compound; space group; method; result
cubic AgSe; F-43m; PBE; "conventional cell volume (8 atoms) 211.8 Å³; volume per atom 26.48 Å³"
trigonal Na2SrO2; P-3m1; MACE-MPA-0 (machine-learned potential); conventional cell volume (Z = 1) 78.48 Å³
rhombohedral GeBrCl; R-3; r2SCAN+rVV10; "conventional cell volume (hexagonal axes) 1891 Å³; number of atoms in the cell 54; volume per atom 35.02 Å³"
monoclinic SnWS2Se2; C2/m; r2SCAN+rVV10; conventional cell volume (12 atoms) 277.6 Å³
RuFeNiSi6; Imm2; RPBE; conventional cell volume (Z = 2) 251.9 Å³
tetragonal TiAlRu2; P4/mmm; MACE-MPA-0 (machine-learned potential); "conventional cell volume 56.35 Å³; number of formula units Z 1"
orthorhombic CuC2N3; Cmcm; rev-vdW-DF2; conventional cell volume (Z = 4) 322.0 Å³
monoclinic HgMg2CdTe4; Cm; PET-OMat-S (machine-learned potential); "conventional cell volume 568.7 Å³; number of atoms in the cell 16; volume per atom 35.54 Å³"
hexagonal Ti3Ir2In3; P-62m; LDA; "conventional cell volume (Z = 1) 135.2 Å³; volume per atom 16.90 Å³"
tetragonal Bi2O2Se; I4/mmm; PET-MAD-S 1.6 (machine-learned potential); "conventional cell volume 185.6 Å³; number of formula units Z 2"
monoclinic Ba2P2O7; C2/m; PBEsol; "conventional cell volume 362.3 Å³; number of atoms in the cell 22"
tetragonal MgZr3Nb6; P4mm; r2SCAN; "conventional cell volume (10 atoms) 200.5 Å³; volume per atom 20.05 Å³"
rhombohedral Ga3Al2Sb5; R3m; LDA; "conventional cell volume (hexagonal axes) 840.8 Å³; number of formula units Z 3"
rhombohedral MgHgSeS; R3m; r2SCAN+rVV10; "conventional cell volume (hexagonal axes) 307.9 Å³; number of formula units Z 3; volume per atom 25.66 Å³"
monoclinic Ag3Ni3TeO8; C2/m; r2SCAN; conventional cell volume (30 atoms) 387.3 Å³
cubic Mo3Al2C; P4_132; r2SCAN; conventional cell volume (24 atoms) 321.8 Å³
RbPd3O6; C2/m; r2SCAN; conventional cell volume (20 atoms) 331.4 Å³
tetragonal Al4CN2O; I-42m; mBEEF; "conventional cell volume (Z = 2) 171.2 Å³; volume per atom 10.70 Å³"
Hf3TiN4; Pm-3m; r2SCAN; "conventional cell volume 89.28 Å³; number of formula units Z 1"
orthorhombic KCl3; Pnma; r2SCAN+rVV10; "conventional cell volume 422.6 Å³; number of formula units Z 4"
tsumoite (BiTe); -; optB86b-vdW; conventional cell volume (Z = 6) 416.5 Å³
tetragonal NiCu2Zn; P4/mmm; PBE; "conventional cell volume 48.22 Å³; number of atoms in the cell 4"
Ta2WS2Se4; P3m1; rev-vdW-DF2; "conventional cell volume 191.3 Å³; number of formula units Z 1"
cubic perovskite AgNbO3; -; r2SCAN+rVV10; "conventional cell volume 61.69 Å³; number of formula units Z 1"